First-principles data

With GGA-PBEsol, we obtain for Cu2AgPd3 (space group P-3m1, no. 164) a volume of 13.9 A^3/atom. With HSE06, we obtain for Ca5Mg (space group C2/m) (remark: doubtful: it relaxed to a cell whose proportions differ from the given one's by over 8%) a volume of 40.2 A^3/atom. Calculations on AuAgBeSiS4 (space group I-4, no. 82) with r²SCAN+SOC yield a volume of 18.9 A^3/atom. With r²SCAN, we obtain for Y5RhAg4 (space group P4/mmm) a volume of 23.0 A^3/atom.